Simulation summary

Pb24Ti7SnO40 (P1) by r²SCANh → volume 18 Å³ per atom